Calculated properties

formula, space group, functional, remark, result
Ti3HfC4, No. 64, PET-OMat-S (machine-learned potential), -, unit cell volume 366.0 Å³; number of formula units Z 4; volume per atom 11.44 Å³
Co2MgP, No. 62, r²SCAN, -, unit cell volume (16 atoms) 199.7 Å³; volume per atom 12.48 Å³
Au3Cu2Sb, No. 65, r²SCAN, -, unit cell volume (Z = 2) 202.3 Å³
CuMnC2O6, No. 14, r2SCAN+U, -, volume of the unit cell 197.6 Å³; number of formula units Z 2
B2 CuSc, No. 221, LDA, -, volume of the unit cell 31.69 Å³; number of formula units Z 1; volume per atom 15.84 Å³
TaTe2 (tantalum ditelluride), No. 166, LDA, -, "cell volume V (hexagonal axes, 9 atoms) 231.0 Å³"
C3H6Cl6Si3, No. 2, HSE06+D3(BJ), -, unit cell volume (36 atoms) 602.0 Å³
GaV4O8, No. 216, GGA-PBEsol, -, cell volume (Z = 4) 516.0 Å³
Sr3As2 (strontium arsenide), No. 164, r²SCAN, doubtful: it relaxed to a cell whose proportions differ from the given one's by over 8%, unit-cell volume 167.8 Å³; number of atoms in the cell 5; volume per atom 33.56 Å³
Tl2NaKI4, No. 10, SevenNet-l3i5 (machine-learned potential), -, unit cell volume 342.7 Å³; number of formula units Z 1
WSnO5, No. 26, GGA-PBEsol, -, unit cell volume 183.2 Å³; number of formula units Z 2
AlB2-type magnesium diboride, No. 191, optB88-vdW, -, unit cell volume (3 atoms) 28.74 Å³; volume per atom 9.580 Å³
α-Zr5Si4, -, GGA-PBEsol, -, volume of the unit cell (36 atoms) 649.8 Å³; volume per atom 18.05 Å³
CuFeN, No. 129, GGA-PBEsol, -, conventional cell volume (6 atoms) 57.54 Å³; volume per atom 9.590 Å³
NiY5Te4, No. 87, r²SCAN, -, unit cell volume 569.1 Å³; number of formula units Z 2; volume per atom 28.45 Å³
CdTe (cadmium telluride), No. 186, LDA, -, conventional cell volume 398.2 Å³; number of atoms in the cell 12; volume per atom 33.18 Å³